Calculated properties

Crystal; Symmetry; Method; Real part of the dielectric function at 633 nm; Optical dielectric constant (imaginary part, 633 nm)
Sc4CoRhCu2; R-3m, rhombohedral; DFT (r2SCAN); -3.1; 13
Ti6Co2N; P21/c, monoclinic; DFT (r2SCAN); 6.2; 24
Ga3Sn; I4/mmm; DFT (r2SCAN); -52; 33
RbI2Br4; Fddd, orthorhombic; r²SCAN+rVV10; 4.6; 2.7
Ni5ZnGa2; Cmmm, orthorhombic; DFT (r2SCAN); -11; 18
DyPd2In; Fm-3m, cubic; DFT (r2SCAN); -6.7; 4.5
SrIr2Sn2; I4/mmm, tetragonal; DFT (r2SCAN); 0.02; 17
TiNb2Mn; I4/mmm; DFT (r2SCAN); -0.75; 30